Calculated properties

Within PBEsol+DMFT, NiPt4Ag5 in #47 (using the Co5Pt4Ni cell parameters) is found to have a Sommerfeld constant of 17.24 mJ/(mol K²).
Within PBEsol+DMFT, RuCo2Si2 in #139 (under biaxial strain of +2% in the (001) plane) is found to have a Sommerfeld constant of 22.590 mJ/(mol K²).
Within PBEsol+DMFT, Mn5Ta4Y in #123 is found to have a Sommerfeld constant of 46.88 mJ/(mol K²).
ordered Ta1.5Nb2.5N3 in #38 was studied in PBEsol+DMFT, where its Sommerfeld constant equals 6.993 mJ/(mol K²).
Ga2Ni2Se5 in #164 was studied in PBEsol+DMFT, where its Sommerfeld constant equals 20.988 mJ/(mol K²).
Within PBEsol+DMFT, Sn2InCo4Sb in #139 (using the Ag4InSn2Sb cell parameters) is found to have a Sommerfeld constant of 150.08 mJ/(mol K²).
Within PBEsol+DMFT, AlGaIr2Mn2Ti2 in #115 (using the Ti2Mn2Co2GaAl cell parameters) is found to have a Sommerfeld constant of 33.592 mJ/(mol K²).
Within PBEsol+DMFT, AlCuAg2Se4 in #82 (+2.4% [001] uniaxial strain) is found to have a Sommerfeld constant of 18.040 mJ/(mol K²).
Within PBEsol+DMFT, BaSrCu3O5 in Amm2 is found to have a Sommerfeld constant of 11.11 mJ/(mol K²).
ZrNb2C2 in Immm was studied in PBEsol+DMFT, where its Sommerfeld constant equals 3.825 mJ/(mol K²).
In the lab, MoSi2 (I4/mmm) shows a Sommerfeld coefficient of 0.57 mJ/(mol K²) (low-temperature specific heat). Within PBEsol+DMFT, MoSi2 in #123 is found to have a Sommerfeld constant of 4.491 mJ/(mol K²).
Within PBEsol+DMFT, NiPt6W in #123 is found to have a Sommerfeld constant of 30.856 mJ/(mol K²).
CoIrZr6 in #139 (using the Ti6IrCo cell parameters) was studied in PBEsol+DMFT, where its Sommerfeld constant equals 21.304 mJ/(mol K²).
CrMn2Si in Fm-3m was studied in PBEsol+DMFT, where its Sommerfeld constant equals 11.792 mJ/(mol K²).
TaNbS4 in I41md was studied in PBEsol+DMFT, where its Sommerfeld constant equals 8.892 mJ/(mol K²).
Zr2PdH2 in I4/mmm was studied in PBEsol+DMFT, where its Sommerfeld constant equals 8.290 mJ/(mol K²).
NiMg in #166 was studied in PBEsol+DMFT, where its Sommerfeld constant equals 5.310 mJ/(mol K²).
Within PBEsol+DMFT, CoRhP in #129 is found to have a Sommerfeld constant of 6.387 mJ/(mol K²).
CoTeI in #59 was studied in PBEsol+DMFT, where its Sommerfeld constant equals 3.648 mJ/(mol K²).
Within PBEsol+DMFT, TaMo in C2/m is found to have a Sommerfeld constant of 3.020 mJ/(mol K²).
Cr2W4NbZrN4 in #107 (-1.2% [001] uniaxial strain) was studied in PBEsol+DMFT, where its Sommerfeld constant equals 11.89 mJ/(mol K²).
NiS2 in #186 was studied in PBEsol+DMFT, where its Sommerfeld constant equals 2.844 mJ/(mol K²).
ZrPdSi in P-62m was studied in PBEsol+DMFT, where its Sommerfeld constant equals 2.100 mJ/(mol K²).
Within PBEsol+DMFT, VWTa4 in #123 is found to have a Sommerfeld constant of 19.728 mJ/(mol K²).